First-principles data

formula  symmetry  functional  hole mass 5° off [101] [m_0]  b-axis hole effective mass [m_0]  hole mass 5° off [101̄] [m_0]
Rb2N2Se  C2/c  r2SCAN+rVV10  2.3  2.5  2.5